Calculated properties

| Compound | Symmetry | Theory | Result |
|---|---|---|---|
| BiSnTe | P3m1, no. 156 | r²SCAN+rVV10 | crystal density 7.54 g/cm³; energy relative to competing phases 16 meV/atom; cohesive energy 3.01 eV atom⁻¹ |
| Ca3OsO6 | P21/c | r2SCAN | crystal density 5.30 g/cm³; energy relative to competing phases -55 meV/atom; cohesive energy 5.65 eV atom⁻¹ |
| Cs2HgTe2 | Ibam, no. 72 | PBE | crystal density 4.98 g/cm³; energy relative to competing phases -73 meV/atom; cohesive energy 2.09 eV atom⁻¹ |
| Ta2AuBe2 | Cmmm, no. 65 | r2SCAN | crystal density 14.02 g/cm³; energy relative to competing phases 52 meV/atom; cohesive energy 5.57 eV atom⁻¹; DOS at the Fermi level 0.33 per eV per atom |
| Gd3O4I | I-4m2, no. 119 | BEEF-vdW | crystal density 6.57 g/cm³ |
| Li5Ca2Pu3N7 | R3m, no. 160 | r2SCAN | crystal density 7.38 g/cm³; energy relative to competing phases 11 meV/atom; cohesive energy 4.35 eV atom⁻¹ |
| CaCu2Si | P63/mmc | r2SCAN | crystal density 4.57 g/cm³; energy relative to competing phases -2 meV/atom; cohesive energy 3.98 eV atom⁻¹; DOS at the Fermi level 0.30 per eV per atom |
| In2BN | Pma2, no. 28 | r²SCAN+rVV10 | crystal density 5.47 g/cm³; energy relative to competing phases 72 meV/atom; cohesive energy 4.73 eV atom⁻¹; DOS at the Fermi level 0.24 per eV per atom |
| SrMgBe2H8 | P-3, no. 147 | r²SCAN+rVV10 | crystal density 1.92 g/cm³; energy relative to competing phases 4 meV/atom; cohesive energy 2.88 eV atom⁻¹ |
| Cr5Pt4Ge | P4/m | PBE | crystal density 12.90 g/cm³; energy relative to competing phases 4 meV/atom; cohesive energy 4.94 eV atom⁻¹; DOS at the Fermi level 0.33 per eV per atom |
| TaOs | Pm-3m, no. 221 | r2SCAN | crystal density 19.35 g/cm³; cohesive energy 8.29 eV atom⁻¹; DOS at the Fermi level 1.11 per eV per atom |
| BePO2F3 | I212121, no. 24 | PBE | crystal density 1.75 g/cm³; cohesive energy 5.12 eV atom⁻¹ |